First-principles data

Formula  Space group  Case  Method  Remark  Result
NaHS  I4/m  biaxially strained by -1.2% in the (001) plane  PBEsol+D3  -  strain energy Es 1.251 meV/atom; average of the two in-plane principal stresses (tension taken as positive) -0.815 GPa
MoSe2  C2/m  biaxially strained by +2.25% in the (100) plane  r2SCAN+rVV10  -  strain energy Es 11.80 meV/atom; average of the two in-plane principal stresses (tension taken as positive) 3.734 GPa
Mg3TiRh4  P4/mmm  +3.6% strain applied along the [001] axis  PBEsol  doubtful  strain energy Es 6.943 meV/atom
BaSrLaRuO6  R3  +3% strain applied along the [11-20] axis  MACE-MPA-0 (machine-learned potential)  not the ground state  strain energy Es 4.638 meV/atom; longitudinal stress in uniaxial tension (+) or compression (−) 3.437 GPa
Ag7Al3  C2/m  +1.5% shear strain between [001] and [010]  r²SCAN  -  strain energy Es 0.719 meV/atom; shear component of the stress tensor 0.915 GPa
GaAl7N8  Cmmm  biaxially strained by -1% in the (001) plane  PET-OMat-S (machine-learned potential)  -  strain energy Es 3.313 meV/atom; average of the two in-plane principal stresses (tension taken as positive) -6.222 GPa
α-cristobalite GeO2  -  biaxially strained by -1.5% in the (100) plane  MACE-MPA-0 (machine-learned potential)  -  strain energy Es 1.094 meV/atom; average of the two in-plane principal stresses (tension taken as positive) -0.746 GPa
MgZn3O4  P-43m  -4.5% uniaxial strain along [001], other dimensions held  PBEsol  -  strain energy Es 14.41 meV/atom; longitudinal stress in uniaxial tension (+) or compression (−) -7.689 GPa
Al3PSb2  Imm2  biaxially strained by +1.5% in the (001) plane  PET-OMat-S (machine-learned potential)  -  strain energy Es 3.302 meV/atom; average of the two in-plane principal stresses (tension taken as positive) 1.290 GPa
N2O  Pnma  shear strain of +2.25% between the [001] and [100] directions  r2SCAN+D3(BJ)  -  strain energy Es -0.271 meV/atom; shear component of the stress tensor 0.085 GPa
LaYO3  R-3  biaxially strained by -1.5% in the (11-20) plane  r²SCAN  -  strain energy Es 3.979 meV/atom; average of the two in-plane principal stresses (tension taken as positive) -2.687 GPa
SnBi2Se2Te2  R3m  biaxially strained by +1.6% in the (0001) plane  GFN1-xTB (tight binding)  -  strain energy Es 2.616 meV/atom; average of the two in-plane principal stresses (tension taken as positive) 0.978 GPa
moganite (SiO2)  C2/c  biaxially strained by +0.5% in the (010) plane  r²SCAN  -  strain energy Es 0.176 meV/atom; average of the two in-plane principal stresses (tension taken as positive) 0.434 GPa
CH2ClI  Pna21  biaxially strained by +0.5% in the (001) plane  PET-OMat-S+D3(BJ) (machine-learned potential)  -  strain energy Es 0.037 meV/atom; average of the two in-plane principal stresses (tension taken as positive) 0.049 GPa
Ga5Al3Sb4As4  Amm2  +3% uniaxial strain along [100], other dimensions held  PBEsol  -  strain energy Es 7.747 meV/atom; longitudinal stress in uniaxial tension (+) or compression (−) 3.104 GPa
Li7TaO6  R3  biaxially strained by -0.75% in the (11-20) plane  SevenNet-0 (machine-learned potential)  -  strain energy Es 0.536 meV/atom; average of the two in-plane principal stresses (tension taken as positive) -1.204 GPa
Al  Fm-3m  -3.6% uniaxial deformation along [111], cell otherwise fixed  MEAM (force field)  -  strain energy Es 8.854 meV/atom; longitudinal stress in uniaxial tension (+) or compression (−) -4.976 GPa
Sn2GeSi5  P3m1  +1.6% (0001) biaxial strain, out-of-plane dimension fixed  GFN1-xTB (tight binding)  -  strain energy Es 5.308 meV/atom; average of the two in-plane principal stresses (tension taken as positive) 2.102 GPa
BiN2F5  Immm  +3% (100) biaxial strain, out-of-plane dimension fixed  r2SCAN+D3(BJ)  -  strain energy Es -0.686 meV/atom; average of the two in-plane principal stresses (tension taken as positive) 0.521 GPa
FeCo3Pd  P-1  +1.5% uniaxial deformation along [010], cell otherwise fixed  MACE-MPA-0 (machine-learned potential)  -  strain energy Es 2.420 meV/atom; longitudinal stress in uniaxial tension (+) or compression (−) 4.150 GPa
Ti2TaNbCo4Al4  Cm  +3% biaxial strain in the (001) plane  PET-OMat-S (machine-learned potential)  -  strain energy Es 18.24 meV/atom; average of the two in-plane principal stresses (tension taken as positive) 6.696 GPa
LaY2NC2  P-3m1  biaxially strained by +1% in the (0001) plane  PET-OMAD-S (machine-learned potential)  -  strain energy Es 2.729 meV/atom; average of the two in-plane principal stresses (tension taken as positive) 2.647 GPa
Sb4S3Se2Te  P3m1  +1.5% uniaxial strain along [1-100], other dimensions held  rev-vdW-DF2  -  strain energy Es 1.409 meV/atom; longitudinal stress in uniaxial tension (+) or compression (−) 1.121 GPa
Co3Pd5  P4/mmm  +3% biaxial strain in the (001) plane, other dimensions held  LDA  -  strain energy Es 33.39 meV/atom; average of the two in-plane principal stresses (tension taken as positive) 12.61 GPa